Calculated properties

We ran DFT (r2SCAN) on SrCa5O6 (space group C2/m) and found that its volume of the unit cell is 344.4 Å³, its number of atoms in the cell is 24 and its volume per atom is 14.35 Å³.
When Hg3SSe2 (space group Cc) is calculated with BEEF-vdW, the volume of the unit cell (24 atoms) is 732.6 Å³ and the volume per atom is 30.52 Å³.